DFT results

crystal; symmetry; theory; unit cell volume [Å³]; number of atoms in the cell; volume per atom [Å³]
cubic BaTiO3; Pm-3m; SevenNet-l3i5+D3(BJ) (machine-learned potential); 64.39; 5; 12.88